First-principles data

formula; space group; theory; result
PbRhHfLi; F-43m, #216; TM; volume of the unit cell (16 atoms) 269.5 Å³
sodium cyanate (NaOCN); I-4, #82; DFT (PBE); "volume of the unit cell 605.4 Å³; number of atoms in the cell 32"
Si5GeP8; Pm; DFT (PBE); "volume of the unit cell 298.3 Å³; number of formula units Z 1"
La2Ca3; R-3m, #166; r2SCAN+SOC; "volume of the unit cell (hexagonal axes) 614.0 Å³; number of formula units Z 3"
TaMo3Ni2Co2; Fmm2; r2SCAN meta-GGA; "volume of the unit cell (32 atoms) 417.7 Å³; volume per atom 13.05 Å³"
Gd2S3-type yttrium sesquioxide; Pnma, #62; r2SCAN meta-GGA; "volume of the unit cell 256.0 Å³; number of formula units Z 4; volume per atom 12.80 Å³"
Sr2Pt3ZnGe4; P-4m2; HSE06 hybrid DFT; volume of the unit cell (10 atoms) 197.5 Å³
ZrAu4Ag; C2/m; DFT (PBEsol); volume of the unit cell (Z = 2) 211.1 Å³
Ir8Ni2Co; C2/m, #12; r2SCAN meta-GGA; volume of the unit cell (Z = 2) 294.1 Å³
WAlO4; C2/m, #12; r2SCAN+U; volume of the unit cell (24 atoms) 237.8 Å³
LiCaNi2Ge2; P-3m1; r2SCAN meta-GGA; "volume of the unit cell 96.72 Å³; number of atoms in the cell 6"
Hf6Ga2C; P4/mmm; DFT (PBEsol); volume of the unit cell (9 atoms) 163.2 Å³
Sn3Ca2Te5; R-3m, #166; r2SCAN+rVV10; "volume of the unit cell (hexagonal axes) 962.4 Å³; number of formula units Z 3"
ReNiO4; Cmmm, #65; DFT (PBE); volume of the unit cell (12 atoms) 125.6 Å³
ThCu2RaS4; Cm, #8; r2SCAN meta-GGA; "volume of the unit cell 409.8 Å³; number of formula units Z 2"
La3YSe6; R-3; r2SCAN+rVV10; "volume of the unit cell (hexagonal axes) 1942 Å³; number of formula units Z 6"
V3Si5C8; P3m1, #156; r2SCAN meta-GGA; "volume of the unit cell 174.1 Å³; number of atoms in the cell 16"
ZrNi2; Fd-3m; HSE12s; "volume of the unit cell 329.4 Å³; number of atoms in the cell 24"
MoTaAsP; Imm2, #44; DFT (PBEsol); "volume of the unit cell 124.6 Å³; number of formula units Z 2"
AlZrO2N; R3m; r2SCAN meta-GGA; "volume of the unit cell (hexagonal axes) 167.2 Å³; number of atoms in the cell 15"
GaInSe2; P3m1, #156; HSE06+D3; "volume of the unit cell 219.4 Å³; number of formula units Z 2; volume per atom 27.42 Å³"
Sn2Sc6O; Fm-3m, #225; r2SCAN+rVV10; "volume of the unit cell 711.4 Å³; number of formula units Z 4"
Sc7Pd39BeSn8Si; Imm2; r2SCAN meta-GGA; volume of the unit cell (Z = 2) 1897 Å³
Fe3Ni2F12; C2/m, #12; r2SCAN+U; volume of the unit cell (Z = 2) 409.7 Å³
TiLiCl3; R3c, #161; r2SCAN+U+rVV10; "volume of the unit cell (hexagonal axes) 609.3 Å³; number of formula units Z 6; volume per atom 20.31 Å³"
GeSbAsTe; Pm; vdW-DF3-opt2; volume of the unit cell (Z = 2) 212.0 Å³
SbGaP2; P-4m2, #115; DFT (PBEsol); "volume of the unit cell 99.24 Å³; number of atoms in the cell 4"
MgAl3; Cmmm; DFT (PBEsol); volume of the unit cell (8 atoms) 140.2 Å³
kagome iron monogermanide; -; r2SCAN+D3; "volume of the unit cell 86.52 Å³; number of atoms in the cell 6"
chalcostibite CuSbS2; Pnma; DFT (PBE); "volume of the unit cell 341.1 Å³; number of formula units Z 4"
AlB3PSbAs2; Cm, #8; r2SCAN meta-GGA; volume of the unit cell (32 atoms) 529.3 Å³
IrNiMoSi2; I4/mmm, #139; r2SCAN meta-GGA; "volume of the unit cell 264.0 Å³; number of formula units Z 4"